Er₃Co₂Ga₄ [P6̄] was studied in r2SCAN meta-GGA, where its enthalpy of formation equals -0.5 eV atom⁻¹.
Within r2SCAN meta-GGA, Na₂Mo₃Te₃O₁₆ [C2] is found to have an enthalpy of formation of -1.7 eV atom⁻¹.